| Compound | Symmetry | Theory | Average volume per atom [Å³ per atom] |
|---|---|---|---|
| NiZr₂S₄ | Fd3̄m, No. 227 | r2SCAN | 19 |
| Cd3HgSe3S | Amm2 | MS2 | 28 |
| Si₃Te₄ | R3̄m, No. 166 | r²SCAN+rVV10 | 26 |
| Mg₂CoCu₃ | R3̄m, No. 166 | PET-OMat-S (machine-learned potential) | 14 |